Simulation summary

Within DFT (r2SCAN), Sr3VBiO8 (space group R3m, rhombohedral) (remark: without LO-TO splitting) is found to have a top zone-centre optical mode of 849 cm-1.